NaF (100) covered by Ag (100) / r²SCAN+rVV10 with HSE06 band edges (remark: this method failed a lab check: a barrier's change between two metals on one substrate) / n-type Schottky barrier: 3.77 eV / p-type Schottky barrier: 5.07 eV
Fm-3m Au(111) on R-3m Ba3Nb2O8(0001) / r²SCAN+rVV10 with HSE06 band edges (remark: this method failed a lab check: a barrier's change between two metals on one substrate) / n-type Schottky barrier: 4.16 eV / p-type Schottky barrier: 2.03 eV
NiSi on Ga2AsSb(001) / r²SCAN with HSE06 band edges (remark: this method failed a lab check: a barrier's change between two contacts on one III–V crystal; this method failed a lab check: a barrier's change between two nitrides or other such compounds on Si or Ge) / n-type Schottky barrier: 0.13 eV / p-type Schottky barrier: 0.28 eV
Cr (110)–NaTaO₃ (001) interface / r²SCAN+rVV10 with HSE06 band edges / n-type Schottky barrier: -0.05 eV
RuAl(110) on KBr(110) (rock salt structure) / r²SCAN+rVV10 with HSE06 band edges / n-type Schottky barrier: 2.01 eV
Pd₅B₂/AlGaN₂ (000-1) interface / r²SCAN with HSE06 band edges (remark: this method failed its lab check) / n-type Schottky barrier: 2.35 eV / p-type Schottky barrier: 1.83 eV
Ru₂B₃/CdSe (000-1) interface / r²SCAN with HSE06 band edges (remark: this method failed its lab check) / n-type Schottky barrier: -0.06 eV / p-type Schottky barrier: 1.48 eV
TaNi₃/SiGe (110) interface / r²SCAN with HSE06 band edges (remark: this method failed its lab check) / n-type Schottky barrier: 0.74 eV / p-type Schottky barrier: 0.30 eV
WS₂ (0001) covered by hexagonal Co (0001) / r²SCAN+rVV10 with HSE06 band edges (remark: this method failed a lab check: a barrier's change between two metals on one substrate) / n-type Schottky barrier: 0.65 eV / p-type Schottky barrier: 0.86 eV
RuAl/4H-SiC (000-1) interface / r²SCAN with HSE06 band edges (remark: this method failed its lab check) / n-type Schottky barrier: 2.12 eV / p-type Schottky barrier: 1.02 eV
4H-SiC/a-Y₀.₈Ta₀.₂O₁.₇ interface / r²SCAN with hybrid band edges (remark: a learned potential made the glass; this method failed a lab check: barrier for electrons) / CBO (Y₀.₈Ta₀.₂O₁.₇ minus 4H-SiC): 0.069 eV
Nb₂Se₃/AlGaN₂ (000-1) interface / r²SCAN with HSE06 band edges (remark: this method failed its lab check) / n-type Schottky barrier: 2.93 eV / p-type Schottky barrier: 1.26 eV
TiH₂/4H-SiC (000-1) interface / r²SCAN with HSE06 band edges (remark: this method failed its lab check) / n-type Schottky barrier: 0.31 eV / p-type Schottky barrier: 2.82 eV
Fe (110)–Ta₂O₅ (110) interface / r²SCAN+rVV10 with HSE06 band edges / n-type Schottky barrier: 1.29 eV
Ga (010)–corundum-structured Al₂O₃ (0001) interface / r²SCAN+rVV10 with HSE06 band edges / n-type Schottky barrier: 4.73 eV
Pt₂Si/GaAs (110) interface / r²SCAN with HSE06 band edges (remark: this method failed a lab check: a barrier's change between two contacts on one III–V crystal; this method failed a lab check: a barrier's change between two nitrides or other such compounds on Si or Ge) / n-type Schottky barrier: 0.732 eV / p-type Schottky barrier: 0.493 eV
SrN₆ (011) covered by Au (110) / r²SCAN+rVV10 with HSE06 band edges (remark: this method failed a lab check: a barrier's change between two metals on one substrate) / n-type Schottky barrier: 1.99 eV / p-type Schottky barrier: 2.93 eV
TiN(001) on La2SiO5(100) (X1 oxyorthosilicate structure) / r²SCAN+rVV10 with HSE06 band edges / n-type Schottky barrier: 1.75 eV
SiO₂ (110) (I-42d) covered by WSi₂ (001) / r²SCAN+rVV10 with HSE06 band edges (remark: this method failed a lab check: a barrier's change between two metals on one substrate) / n-type Schottky barrier: 3.29 eV / p-type Schottky barrier: 4.53 eV [experimental value: WSi2 on SiO2 (amorphous): Schottky barrier for electrons 3.9 eV (film, SiO2 electron affinity taken as 0.9 eV, C-V)]
Pd(111) on CaMoO4(001) (scheelite structure) / r²SCAN+rVV10 with HSE06 band edges / n-type Schottky barrier: 1.14 eV
GaN/a-B₀.₆Ta₀.₄O₁.₉ interface / r²SCAN with hybrid band edges (remark: a learned potential made the glass; this method failed a lab check: barrier for electrons) / CBO (B₀.₆Ta₀.₄O₁.₉ minus GaN): 1.867 eV
Yb₃Ge₅/CdTe (110) interface / r²SCAN with HSE06 band edges (remark: this method failed a lab check: a barrier's change between two contacts on one III–V crystal; this method failed a lab check: a barrier's change between two nitrides or other such compounds on Si or Ge) / n-type Schottky barrier: -0.145 eV / p-type Schottky barrier: 1.39 eV
P6/mmm CoSn(0001) on P63/mmc BN(0001) / r²SCAN+rVV10 with HSE06 band edges (remark: this method failed a lab check: a barrier's change between two metals on one substrate) / n-type Schottky barrier: 2.89 eV / p-type Schottky barrier: 2.62 eV
TiCoSb (110) covered by Au (110) / r²SCAN+rVV10 with HSE06 band edges (remark: this method failed a lab check: a barrier's change between two metals on one substrate) / n-type Schottky barrier: 0.747 eV / p-type Schottky barrier: 0.653 eV